First-principles data

## CaCu2TiO4 in P2/c, start: r²SCAN
G₀W₀@r²SCAN results
smallest direct energy gap from single-shot GW with r²SCAN orbitals and eigenvalues: 2.61 eV